Computed values

When interstitial Cu in amorphous HfAl2O5 (mean over sites) is calculated with HSE06 (remark: this method missed its lab check; a learned potential made the glass), the vertical defect level above Ev, charge state +2 to +1 is 3.72 eV, the vertical transition level (+2 → +1), depth below the conduction band minimum is 2.01 eV, the vertical defect level above Ev, charge state +1 to +2 is 0.71 eV, the vertical transition level (+1 → +2), depth below the conduction band minimum is 5.02 eV, the vertical defect level above Ev, charge state -1 to 0 is 2.51 eV and the vertical transition level (-1 → 0), depth below the conduction band minimum is 3.22 eV.
We ran HSE06 on interstitial Ti in amorphous La2O3 (mean over sites) (remark: this method missed its lab check; a learned potential made the glass) and found that its vertical defect level above Ev, charge state +3 to +4 is 1.85 eV, its vertical transition level (+3 → +4), depth below the conduction band minimum is 2.92 eV, its vertical defect level above Ev, charge state +1 to +2 is 3.08 eV and its vertical transition level (+1 → +2), depth below the conduction band minimum is 1.70 eV.